Computed values

When GaZnLa2 in P4/mmm is calculated with r²SCAN, the electrons per atom (filled shells, La 5d) is 2.4, the band centre from the Fermi level (filled shells, La 5d) is -1.70 eV, the electrons per atom (filled shells, La 4f) is 0.2, the band centre from the Fermi level (filled shells, La 4f) is -0.93 eV, the electrons per atom (filled shells, Zn 3d) is 9.9 and the band centre from the Fermi level (filled shells, Zn 3d) is -7.21 eV.
When C24H20N2O10Pb2 in P-1 is calculated with r²SCAN+rVV10, the electrons per atom (filled shells, N 2p) is 3.6, the band centre from the valence band top (filled shells, N 2p) is -2.86 eV, the electrons per atom (filled shells, H 1s) is 0.6, the band centre from the valence band top (filled shells, H 1s) is -4.96 eV, the electrons per atom (filled shells, Pb 6s) is 1.9 and the band centre from the valence band top (filled shells, Pb 6s) is -5.33 eV.
When Sn2Ni9Te in P4/mmm is calculated with r²SCAN, the electrons per atom (filled shells, Te 5s) is 1.7, the band centre from the Fermi level (filled shells, Te 5s) is -13.69 eV, the electrons per atom (filled shells, Te 5p) is 4.1 and the band centre from the Fermi level (filled shells, Te 5p) is -6.39 eV.
When Pt4Sc4La5 in I4/m is calculated with r²SCAN, the electrons per atom (filled shells, Pt 5d) is 8.9 and the band centre from the Fermi level (filled shells, Pt 5d) is -3.64 eV.
We ran r²SCAN on Au2CuLa2 in C2/m and found that its electrons per atom (filled shells, Au 5d) is 9.6 and its band centre from the Fermi level (filled shells, Au 5d) is -5.08 eV.
We ran r²SCAN on IrInBiO6 in P-31c and found that its electrons per atom (filled shells, Bi 6s) is 1.8, its band centre from the Fermi level (filled shells, Bi 6s) is -8.82 eV, its electrons per atom (filled shells, Bi 6p) is 1.2, its band centre from the Fermi level (filled shells, Bi 6p) is -4.51 eV, its electrons per atom (filled shells, In 5s) is 0.5 and its band centre from the Fermi level (filled shells, In 5s) is -5.49 eV.
We ran r²SCAN on NiPdTe3 in Pm and found that its electrons per atom (filled shells, Ni 3d) is 8.8, its band centre from the Fermi level (filled shells, Ni 3d) is -2.35 eV, its electrons per atom (filled shells, Pd 4d) is 9.2, its band centre from the Fermi level (filled shells, Pd 4d) is -3.36 eV, its electrons per atom (filled shells, Te 5s) is 1.9 and its band centre from the Fermi level (filled shells, Te 5s) is -11.73 eV.
We ran r²SCAN on Sn4Cu2La3 in C2/m and found that its electrons per atom (filled shells, La 5d) is 2.2, its band centre from the Fermi level (filled shells, La 5d) is -2.14 eV, its electrons per atom (filled shells, La 4f) is 0.1, its band centre from the Fermi level (filled shells, La 4f) is -1.62 eV, its electrons per atom (filled shells, Cu 3d) is 9.7 and its band centre from the Fermi level (filled shells, Cu 3d) is -3.16 eV.
When ZrMnRu2 in P4/mmm is calculated with r²SCAN, the electrons per atom (filled shells, Zr 4d) is 3.0, the band centre from the Fermi level (filled shells, Zr 4d) is -2.90 eV, the electrons per atom (filled shells, Mn 3d) is 5.4, the band centre from the Fermi level (filled shells, Mn 3d) is -2.87 eV, the electrons per atom (filled shells, Ru 4d) is 7.4 and the band centre from the Fermi level (filled shells, Ru 4d) is -2.40 eV.
When Sc3AsOS in P2_1/m is calculated with r²SCAN, the electrons per atom (filled shells, Sc 3d) is 1.7, the band centre from the Fermi level (filled shells, Sc 3d) is -3.48 eV, the electrons per atom (filled shells, As 4s) is 1.6, the band centre from the Fermi level (filled shells, As 4s) is -11.69 eV, the electrons per atom (filled shells, As 4p) is 4.1 and the band centre from the Fermi level (filled shells, As 4p) is -3.47 eV.
When SnGa3Ni2La2 in Cmmm is calculated with r²SCAN, the electrons per atom (filled shells, La 5d) is 2.1, the band centre from the Fermi level (filled shells, La 5d) is -2.18 eV, the electrons per atom (filled shells, La 4f) is 0.2, the band centre from the Fermi level (filled shells, La 4f) is -1.47 eV, the electrons per atom (filled shells, Ni 3d) is 8.9 and the band centre from the Fermi level (filled shells, Ni 3d) is -1.93 eV.
We ran r²SCAN on Mo4Bi2LiRbO16 in C2/c and found that its electrons per atom (filled shells, Mo 4d) is 3.4, its band centre from the valence band top (filled shells, Mo 4d) is -4.04 eV, its electrons per atom (filled shells, O 2p) is 4.8 and its band centre from the valence band top (filled shells, O 2p) is -2.40 eV.
When Sn3AlTi2 in Amm2 is calculated with r²SCAN, the electrons per atom (filled shells, Ti 3d) is 3.1, the band centre from the Fermi level (filled shells, Ti 3d) is -1.49 eV, the electrons per atom (filled shells, Al 3p) is 2.2, the band centre from the Fermi level (filled shells, Al 3p) is -3.91 eV, the electrons per atom (filled shells, Sn 5s) is 1.4 and the band centre from the Fermi level (filled shells, Sn 5s) is -7.64 eV.
When Na2(H2SeO3)(SeO4)·H2O in Cmc21 is calculated with r²SCAN, the electrons per atom (filled shells, H 1s) is 0.4, the band centre from the valence band top (filled shells, H 1s) is -6.38 eV, the electrons per atom (filled shells, Se 4p) is 1.8, the band centre from the valence band top (filled shells, Se 4p) is -4.81 eV, the electrons per atom (filled shells, O 2p) is 4.9 and the band centre from the valence band top (filled shells, O 2p) is -2.46 eV.
We ran r²SCAN on ZnIr5Mo4 in P4/mmm and found that its electrons per atom (filled shells, Mo 4d) is 5.2, its band centre from the Fermi level (filled shells, Mo 4d) is -3.04 eV, its electrons per atom (filled shells, Ir 5d) is 7.9, its band centre from the Fermi level (filled shells, Ir 5d) is -3.37 eV, its electrons per atom (filled shells, Zn 3d) is 9.9 and its band centre from the Fermi level (filled shells, Zn 3d) is -7.25 eV.
We ran r²SCAN on GaNiSrGe2 in I-4m2 and found that its electrons per atom (filled shells, Ni 3d) is 9.0, its band centre from the Fermi level (filled shells, Ni 3d) is -1.66 eV, its electrons per atom (filled shells, Ga 4s) is 1.0, its band centre from the Fermi level (filled shells, Ga 4s) is -7.84 eV, its electrons per atom (filled shells, Ga 4p) is 2.3 and its band centre from the Fermi level (filled shells, Ga 4p) is -4.72 eV.
When MnHf6Ge2 in P-62m is calculated with r²SCAN, the electrons per atom (filled shells, Hf 5d) is 3.1, the band centre from the Fermi level (filled shells, Hf 5d) is -1.79 eV, the electrons per atom (filled shells, Mn 3d) is 5.8, the band centre from the Fermi level (filled shells, Mn 3d) is -2.30 eV, the electrons per atom (filled shells, Ge 4s) is 1.3 and the band centre from the Fermi level (filled shells, Ge 4s) is -9.00 eV.
When AlCoFeGe in F-43m is calculated with r²SCAN, the electrons per atom (filled shells, Fe 3d) is 7.2, the band centre from the Fermi level (filled shells, Fe 3d) is -1.88 eV, the electrons per atom (filled shells, Co 3d) is 8.1, the band centre from the Fermi level (filled shells, Co 3d) is -2.07 eV, the electrons per atom (filled shells, Al 3p) is 2.2 and the band centre from the Fermi level (filled shells, Al 3p) is -5.10 eV.
When Sn2CoHf6 in P-62m is calculated with r²SCAN, the electrons per atom (filled shells, Sn 5p) is 3.0 and the band centre from the Fermi level (filled shells, Sn 5p) is -3.07 eV.
We ran r²SCAN on Ba3Ga3N5 in C2/c and found that its electrons per atom (filled shells, Ba 5p) is 5.9, its band centre from the valence band top (filled shells, Ba 5p) is -12.34 eV, its electrons per atom (filled shells, Ga 4s) is 0.8, its band centre from the valence band top (filled shells, Ga 4s) is -7.22 eV, its electrons per atom (filled shells, Ga 4p) is 1.1 and its band centre from the valence band top (filled shells, Ga 4p) is -3.02 eV.
We ran r²SCAN on YbAs in Fm-3m and found that its electrons per atom (filled shells, Yb 5d) is 1.9, its electrons per atom (filled shells, Yb 4f) is 13.4, its band centre from the Fermi level (filled shells, Yb 4f) is -0.86 eV, its electrons per atom (filled shells, As 4s) is 1.4, its band centre from the Fermi level (filled shells, As 4s) is -9.76 eV and its electrons per atom (filled shells, As 4p) is 3.7.
When SnNa2KF8 in P2/m is calculated with r²SCAN, the electrons per atom (filled shells, F 2p) is 5.6 and the band centre from the valence band top (filled shells, F 2p) is -1.12 eV.
We ran r²SCAN on Al4AuPd3Sr2 in P-4m2 and found that its electrons per atom (filled shells, Pd 4d) is 9.4, its band centre from the Fermi level (filled shells, Pd 4d) is -3.54 eV, its electrons per atom (filled shells, Au 5d) is 9.6, its band centre from the Fermi level (filled shells, Au 5d) is -5.50 eV, its electrons per atom (filled shells, Al 3p) is 2.3 and its band centre from the Fermi level (filled shells, Al 3p) is -2.75 eV.
We ran r²SCAN+rVV10 on C10H9ClN2O4 in P2_1 and found that its electrons per atom (filled shells, N 2p) is 2.9, its band centre from the valence band top (filled shells, N 2p) is -6.12 eV, its electrons per atom (filled shells, Cl 3p) is 5.1 and its band centre from the valence band top (filled shells, Cl 3p) is -2.35 eV.
When Ni12InSn3 in P4/mmm is calculated with r²SCAN, the electrons per atom (filled shells, Ni 3d) is 8.9, the band centre from the Fermi level (filled shells, Ni 3d) is -1.75 eV, the electrons per atom (filled shells, In 5s) is 1.3, the band centre from the Fermi level (filled shells, In 5s) is -6.59 eV, the electrons per atom (filled shells, In 5p) is 2.5 and the band centre from the Fermi level (filled shells, In 5p) is -4.04 eV.
We ran r²SCAN on ZnPt2La2 in P4/mbm and found that its electrons per atom (filled shells, La 5d) is 2.3, its band centre from the Fermi level (filled shells, La 5d) is -2.77 eV, its electrons per atom (filled shells, La 4f) is 0.2, its band centre from the Fermi level (filled shells, La 4f) is -2.42 eV, its electrons per atom (filled shells, Pt 5d) is 9.0 and its band centre from the Fermi level (filled shells, Pt 5d) is -3.38 eV.
We ran r²SCAN on SnRh4Mg3 in P4/mmm and found that its electrons per atom (filled shells, Rh 4d) is 8.7, its band centre from the Fermi level (filled shells, Rh 4d) is -2.06 eV, its electrons per atom (filled shells, Sn 5s) is 1.4, its band centre from the Fermi level (filled shells, Sn 5s) is -8.30 eV, its electrons per atom (filled shells, Sn 5p) is 2.9 and its band centre from the Fermi level (filled shells, Sn 5p) is -3.89 eV.
We ran r²SCAN+U on Fe3Li2SbO8 in P6_3mc and found that its electrons per atom (filled shells, O 2p) is 5.2 and its band centre from the valence band top (filled shells, O 2p) is -3.03 eV.
We ran r²SCAN+rVV10 on K4RhSbCl12 in P4/mmm and found that its electrons per atom (filled shells, K 3p) is 6.0, its band centre from the valence band top (filled shells, K 3p) is -12.78 eV, its electrons per atom (filled shells, Rh 4d) is 7.6, its band centre from the valence band top (filled shells, Rh 4d) is -1.98 eV, its electrons per atom (filled shells, Sb 5s) is 0.9 and its band centre from the valence band top (filled shells, Sb 5s) is -10.00 eV.
We ran r²SCAN on Ga3CuCa4 in Pmm2 and found that its electrons per atom (filled shells, Cu 3d) is 9.8, its band centre from the Fermi level (filled shells, Cu 3d) is -3.09 eV, its electrons per atom (filled shells, Ga 4s) is 1.5, its band centre from the Fermi level (filled shells, Ga 4s) is -6.00 eV, its electrons per atom (filled shells, Ga 4p) is 3.0 and its band centre from the Fermi level (filled shells, Ga 4p) is -1.65 eV.
When KTl3C4O12 in R32 is calculated with r²SCAN, the electrons per atom (filled shells, K 3p) is 6.0, the band centre from the Fermi level (filled shells, K 3p) is -12.47 eV, the electrons per atom (filled shells, Tl 6s) is 1.2, the band centre from the Fermi level (filled shells, Tl 6s) is -4.70 eV, the electrons per atom (filled shells, Tl 6p) is 0.7 and the band centre from the Fermi level (filled shells, Tl 6p) is -6.00 eV.
When TiGaLaO5 in C2/c is calculated with r²SCAN, the electrons per atom (filled shells, La 5d) is 1.1, the band centre from the valence band top (filled shells, La 5d) is -2.55 eV, the electrons per atom (filled shells, La 4f) is 0.2, the band centre from the valence band top (filled shells, La 4f) is -1.60 eV, the electrons per atom (filled shells, Ga 4s) is 0.5 and the band centre from the valence band top (filled shells, Ga 4s) is -5.40 eV.